Computed values

We ran DFT-r2SCAN on Pd3CuCo12 in P-6m2 (remark: another spin order may be lower) and found that its total spin moment is 22.61 μB/formula unit.
We ran DFT-r2SCAN on AlYGeO5 in Pbam and found that its total spin moment is 0.00 μB/formula unit.
We ran DFT-HSE06 on AuSrSb in P63/mmc and found that its total spin moment is 0.00 μB/formula unit.
We ran DFT-PBEsol on CuGd2S4 in I4/mmm (remark: another spin order may be lower) and found that its total spin moment is 13.96 μB/formula unit.
When CoThI6 in P-31c is calculated with r²SCAN+U+rVV10, the total spin moment is 0.00 μB/formula unit.
We ran r²SCAN+U on CuCsO2 in I41/amd and found that its total spin moment is 0.00 μB/formula unit.
We ran r²SCAN+U on NaFe2Mo2O8(OH)·H2O in Cm and found that its total spin moment is 0.00 μB/formula unit.
When Cr4ZnCuS8 in F-43m is calculated with DFT-r2SCAN, the total spin moment is 11.00 μB/formula unit.
We ran DFT-r2SCAN on Ni6CoN in R-3 and found that its total spin moment is 0.00 μB/formula unit.
When Fe4BaCsAs4 in Cmmm is calculated with DFT-r2SCAN, the total spin moment is 0.00 μB/formula unit.
When MgAg2GeS4 in I-4 is calculated with DFT-HSE06, the total spin moment is 0.00 μB/formula unit.
We ran rev-vdW-DF2 on V4Se5S3 in Cm (remark: another spin order may be lower) and found that its total spin moment is 3.13 μB/formula unit.